DFT results

With DFT (r2SCAN), we obtain for Li2HgGeO4 (space group I-42m, No. 121) a maximum electromechanical coupling coefficient k_t² of 4.5 %, a d_33,max of 8.3 pC/N, a maximum longitudinal piezoelectric stress coefficient of 0.89 C/m², a max. clamped-film piezoelectric constant e31,f of 0.88 C/m², a maximum longitudinal piezoelectric voltage coefficient of 74.4 mV m/N and a max. harvester FoM e31,f²/ε of 7.2 GPa.